Calculated properties

HSE06 + spin-orbit coupling gives p-type transport in β-CdC$_{2}$O$_{4}$ a maximum S²σ/τ at room temperature of 26 ×10¹⁰ W/(m K² s), a maximum S²σ/τ at 600 K of 45 ×10¹⁰ W/(m K² s) and a maximum S²σ/τ at 900 K of 55 ×10¹⁰ W/(m K² s).
PBEsol+DMFT predicts that L12-ordered CoPt$_{3}$ (+0.5% axial strain in the [001] direction) has a largest lasting magnetic moment of any d shell in the paramagnetic regime of 1.680 Bohr magnetons, a maximum instantaneous local moment of a d shell of 1.946 Bohr magnetons and a quasiparticle mass enhancement of 3.387.
DFT (r2SCAN) gives the ScGe/6H-SiC(0001) interface an interfacial energy of 1.73 J/m^2.
DFT (r2SCAN) gives BaPdRhO6 (P312) a barium phonon band centre of 87 cm-1, a palladium phonon band centre of 250 cm-1, a rhodium phonon band centre of 260 cm-1 and an oxygen phonon band centre of 426 cm-1.
DFT (r2SCAN) predicts that La6Ru2IrAu (R3) has an average Bader charge of La of 1.17 e, an average Bader charge of Ru of -1.77 e, an average Bader charge of Ir of -1.98 e and an average Bader charge of Au of -1.52 e.
DFT (r2SCAN) predicts that La$_{3}$YAu$_{2}$ (Pmc2$_{1}$) has an imaginary dielectric function ε$_{2}$ (interband only) at 3 eV of 8.4 and an imaginary dielectric function ε$_{2}$ (interband only) at 5 eV of 5.7.
DFT (r2SCAN) gives Mg8Ag6AlIn (I4/mmm) a calculated bandgap of 0.00 eV.
r2SCAN+rVV10 shifted to the HSE06 gap predicts that CeY$_{2}$S$_{5}$ (Cmcm) has a n (E ∥ a, λ = 589 nm) of 2.69, a b-axis refractive index at 589 nm of 3.00 and a refractive index for 589 nm light polarised parallel to the c-axis of 3.08.